Computed values

According to PBE, In1 N3 Y2 (space group C2/m, #12) has a cell volume of 341.0 Å³, a number of atoms in the cell of 24 and a volume per atom of 14.21 Å³. According to CHGNet 0.3.0 (machine-learned potential), FeMn2CSn (space group P4/mmm) has a unit cell volume of 59.29 Å³ and a number of formula units Z of 1. According to PBE, Ca4CTeI2 (space group C2/m) has a conventional cell volume of 482.0 Å³ and a number of formula units Z of 2. At the rVV10 level, monoclinic CrS shows a volume of the conventional unit cell of 125.6 Å³ and a number of formula units Z of 4. At the MACE-MPA-0 (machine-learned potential) level, α-CsPbCl$_3$ shows a cell volume V of 190.3 Å³ and a number of atoms in the cell of 5. According to r2SCAN+D3(BJ), Au2 Si1 Te3 (space group Cmc2$_1$, #36) has a cell volume of 721.9 Å³ and a number of atoms in the cell of 24. According to PBE, wurtzite BeS (space group P6$_3$mc, #186) has a cell volume (4 atoms) of 58.06 Å³. At the rSCAN level, Al3 Ru2 Ti1 (space group P4/mmm, #123) shows a unit cell volume of 85.62 Å³ and a number of atoms in the cell of 6. At the SevenNet-0 (machine-learned potential) level, Cu5 Ni2 (space group R$\bar{3}$m, #166) shows a unit cell volume (hexagonal axes) of 239.1 Å³ and a number of atoms in the cell of 21. According to r2SCANh, Ge2 Ni1 O7 Si1 (space group P1, #1) has a unit cell volume (Z = 1) of 114.2 Å³. According to r2SCAN+U+rVV10, Br9 Cu2 K3 Ni1 (space group P$\bar{3}$m1, #164) has a unit-cell volume of 394.3 Å³ and a number of atoms in the cell of 15. According to SevenNet-0 (machine-learned potential), Ba1 Ga1 Sn4 (space group P3m1, #156) has a unit-cell volume of 178.4 Å³ and a number of formula units Z of 1. At the vdW-DF-cx level, Te4 Ti1 (space group P4/mcc, #124) shows a cell volume of 290.5 Å³, a number of formula units Z of 2 and a volume per atom of 29.05 Å³. According to r²SCAN, Mg2 P2 Pd3 (space group C2/m, #12) has a unit-cell volume (14 atoms) of 221.2 Å³ and a volume per atom of 15.80 Å³. At the r²SCAN level, Al3 Ni4 Si1 (space group R$\bar{3}$m, #166) shows a cell volume V (hexagonal axes, 24 atoms) of 276.2 Å³ and a volume per atom of 11.51 Å³. According to rev-vdW-DF2, Sr4Te3 (space group Pm-3m) has a unit cell volume (Z = 1) of 288.8 Å³. At the LDA level, B1 Ga3 P4 (space group Cm, #8) shows a volume of the conventional unit cell of 282.8 Å³ and a number of formula units Z of 2. According to r²SCAN, As1 Au1 Na2 (space group Cmcm, #63) has a unit cell volume (Z = 4) of 356.5 Å³ and a volume per atom of 22.28 Å³. At the r²SCAN level, α-MnS (space group Fm-3m) shows a unit cell volume of 138.1 Å³ and a number of atoms in the cell of 8. According to HSE06, Sc4ZrZn5 (space group P4/mmm) has a volume of the conventional unit cell (10 atoms) of 187.8 Å³. At the r²SCAN level, Ba4SnGeBi4 (space group Cm) shows a volume of the conventional unit cell of 775.5 Å³ and a number of formula units Z of 2. At the PBEsol level, Al1 Bi1 O3 (space group Imma, #74) shows a cell volume V of 214.9 Å³ and a number of formula units Z of 4. According to PBEsol, TaNb5C6 (space group P-6) has a volume of the unit cell of 143.1 Å³, a number of atoms in the cell of 12 and a volume per atom of 11.93 Å³. According to r²SCAN, ZnGa2SnN4 (space group I-42m) has a volume of the unit cell (16 atoms) of 197.9 Å³.